Calculated properties

trigonal Hf₃Ti₂Se₇Te₃ (P3m1)
functional: SCAN+rVV10
formation energy: -1.20 eV per atom

trigonal LiInMo₃O₈ (P3m1), fluorine on the oxygen site (FO), 3d site at (0.16, 0.84, 0.78)
functional: r²SCAN with HSE06 band edges
remark: further charges may be stable
unpaired electrons (charge +1): 0.00
unpaired electrons (charge 0): 1

triclinic Ba(PF₆)F (P1̄)
functional: DFT-r2SCAN
shear modulus: 15.4 GPa
Young's modulus: 39.6 GPa
Poisson ratio: 0.29
density: 4.14 g/cm³
hydrostatic bulk modulus: 29.9 GPa
universal anisotropy index: 0.99

monoclinic Y₂RhSi₂ (C2/m)
functional: DFT-r2SCAN
mean Bader basin volume (Y): 16.1 Å³
mean Bader basin volume (Rh): 21.6 Å³
mean Bader basin volume (Si): 22.2 Å³

Hf4N5 (I4/m), C substituting for N (4-fold site), 1 in 20
functional: BEEF-vdW
remark: doubtful: it includes the strain energy of another functional's geometry
substitution energy: 2.44 eV

monoclinic TlFeCrS₃ (P2₁/m)
functional: DFT-r2SCAN
formation energy: -0.74 eV per atom

trigonal TiCuB (P3̄m1), (0001) biaxial strain, ε = +3%
functional: DFT-HSE06
remark: doubtful: the average over energy may be far from the value at the Fermi level itself, and can even change the other way
density of states within about 0.2 eV of the Fermi level: 0.278 states/eV per atom

rhombohedral Sc₆O (R3̄)
functional: r²SCAN+rVV10
bulk modulus: 73 GPa